r2SCAN predicts that hexagonal dysprosium hydroxide has a unit-cell volume (Z = 2) of 119.7 Å³ and a volume per atom of 8.550 Å³.

PET-OMat-S (machine-learned potential) gives TiCuAl$_{2}$ (space group R3m) a unit-cell volume (hexagonal axes) of 183.7 Å³, a number of formula units Z of 3 and a volume per atom of 15.31 Å³.

PBE+D3(BJ) gives alpha-platinum dioxide (space group P-3m1) a unit-cell volume of 35.50 Å³ and a number of formula units Z of 1.

r2SCAN predicts that half-Heusler MgCuSb (space group F-43m) has a unit-cell volume (12 atoms) of 236.8 Å³.

r²SCAN+rVV10 gives molybdenum trifluoride (space group R-3c) (remark: not the ground state; doubtful: it relaxed to a cell whose proportions differ from the given one's by over 8%) a unit-cell volume (hexagonal axes, 24 atoms) of 319.2 Å³ and a volume per atom of 13.30 Å³.

SevenNet-0 (machine-learned potential) gives WZ aluminum arsenide a unit-cell volume of 94.34 Å³ and a number of formula units Z of 2.

r2SCAN predicts that Ba$_{2}$Ru$_{3}$In (space group R-3m) has a unit-cell volume (hexagonal axes) of 400.1 Å³ and a number of formula units Z of 3.

PBEsol gives FeCo4Pt (space group P6/mmm) a unit-cell volume of 69.13 Å³ and a number of atoms in the cell of 6.

r2SCAN predicts that YPtSn (space group P-62m) has a unit-cell volume of 194.3 Å³ and a number of formula units Z of 3.

r2SCAN predicts that Pd4Cu5Al (space group P-1) has a unit-cell volume of 130.6 Å³ and a number of atoms in the cell of 10.

r2SCAN predicts that Ba$_{2}$LaTi$_{3}$H$_{3}$O$_{6}$ (space group P6$_{3}$/mmc) has a unit-cell volume of 386.1 Å³ and a number of formula units Z of 2.

r2SCAN predicts that TiV$_{2}$Ru (space group F-43m) has a unit-cell volume of 221.0 Å³ and a number of atoms in the cell of 16.

r2SCAN predicts that MgPt$_{4}$CuGa$_{2}$ (space group R-3m) has a unit-cell volume (hexagonal axes) of 346.6 Å³, a number of formula units Z of 3 and a volume per atom of 14.44 Å³.

SevenNet-0 (machine-learned potential) predicts that SrCa3Zn2N4 (space group Amm2) has a unit-cell volume of 343.7 Å³, a number of formula units Z of 2 and a volume per atom of 17.18 Å³.

EAM (force field) gives Ti2FeCo (space group P4/mmm) a unit-cell volume (Z = 1) of 56.44 Å³.

PET-OMat-S (machine-learned potential) gives Al$_{3}$PAs$_{2}$ (space group Cmc2$_{1}$) a unit-cell volume of 541.9 Å³, a number of formula units Z of 4 and a volume per atom of 22.58 Å³.

PBEsol gives Li$_{4}$CuNF$_{2}$ (space group Immm) a unit-cell volume (16 atoms) of 188.0 Å³.

r2SCAN predicts that Sc$_{2}$RuAl$_{3}$ (space group P6$_{3}$/mmc) has a unit-cell volume (Z = 2) of 206.0 Å³.

r2SCAN gives Mg$_{2}$NiS$_{4}$ (space group Imma) a unit-cell volume (Z = 4) of 528.4 Å³ and a volume per atom of 18.87 Å³.

r2SCAN predicts that Cu$_{2}$Ge (space group P-62m) has a unit-cell volume of 124.7 Å³, a number of formula units Z of 3 and a volume per atom of 13.86 Å³.

optB88-vdW predicts that Pd$_{2}$NiPtGe$_{4}$ (space group Pm) has a unit-cell volume of 129.7 Å³ and a number of atoms in the cell of 8.

HSE06+D3(BJ) predicts that ordered PtS$_{1.25}$Se$_{0.75}$ (space group Pm) (remark: doubtful: it relaxed to a cell whose proportions differ from the given one's by over 8%) has a unit-cell volume of 213.6 Å³, a number of atoms in the cell of 12 and a volume per atom of 17.80 Å³.

r2SCAN predicts that La$_{3}$Co$_{2}$Cu$_{4}$ (space group C2/m) has a unit-cell volume of 368.6 Å³ and a number of atoms in the cell of 18.

MACE-MPA-0 (machine-learned potential) gives Nb$_{3}$W$_{5}$ (space group Im-3m) a unit-cell volume (Z = 2) of 268.3 Å³ and a volume per atom of 16.77 Å³.

PET-OMat-S (machine-learned potential) predicts that CoFe (space group C2/m) has a unit-cell volume (8 atoms) of 80.45 Å³.

HSE06 predicts that Sc$_{3}$GaSi$_{2}$ (space group Immm) has a unit-cell volume of 223.0 Å³ and a number of atoms in the cell of 12.

MACE-MPA-0 (machine-learned potential) predicts that rhombohedral Bi (space group R-3m) has a unit-cell volume (hexagonal axes, 6 atoms) of 221.8 Å³.

SevenNet-l3i5 (machine-learned potential) gives NaLaHfSnO$_{6}$ (space group R3) a unit-cell volume (hexagonal axes) of 402.1 Å³ and a number of formula units Z of 3.

PET-OMAD-S (machine-learned potential) gives yttrium oxytungstate (space group Ccce) a unit-cell volume (Z = 4) of 454.4 Å³.

PET-OMat-S (machine-learned potential) predicts that Ti4SiC2As (space group P-6m2) has a unit-cell volume of 105.3 Å³, a number of formula units Z of 1 and a volume per atom of 13.16 Å³.

PBEsol gives NiAl2 (space group Fm-3m) a unit-cell volume (12 atoms) of 178.6 Å³.

r2SCAN predicts that V$_{8}$C$_{7}$ (space group P4$_{3}$32) has a unit-cell volume (60 atoms) of 571.8 Å³ and a volume per atom of 9.530 Å³.